Calculated properties

BaTaRhO6 (space group P312) by HSE06 (remark: other calculations of this phase find no net moment) => magnetic moment 2.00 μB/formula unit
TiCu₅In₂ (space group P4/mmm) by r2SCAN => magnetic moment 0.00 μB/formula unit
La₂MnN₂Cl₂ (space group I4/mmm) by PBE (remark: another spin order may be lower) => magnetic moment 3.24 μB/formula unit
Mn3B (space group P42/n) by r2SCAN (remark: the magnetic order is undecided) => magnetic moment 1.21 μB/formula unit
Ba₂LuWO₆ (space group R3̄m) by r2SCAN+U => magnetic moment 0.00 μB/formula unit
Ge₃Si₂Te₅ (space group Cm) by r2SCAN+D4 => magnetic moment 0.00 μB/formula unit
CsBaNbSe4 (space group P21/m) by r2SCAN+rVV10 => magnetic moment 0.00 μB/formula unit
CrRhNi₂ (space group I4̄m2) by r2SCAN => magnetic moment 0.00 μB/formula unit
Sm₄Mg₃Co₂ (space group P2/m) by r2SCAN (remark: 4f moments left out; the magnetic order is undecided) => magnetic moment 0.00 μB/formula unit
T′-neodymium copper oxide by r2SCAN+D4 (remark: in its own antiferromagnetic order; 4f moments left out) => magnetic moment 0.00 μB/formula unit
Rb₄Nb₄Mo₃O₁₄ (space group P6̄) by r2SCAN => magnetic moment 0.00 μB/formula unit
ScInN₂ (space group I4₁/amd) by r2SCAN => magnetic moment 0.00 μB/formula unit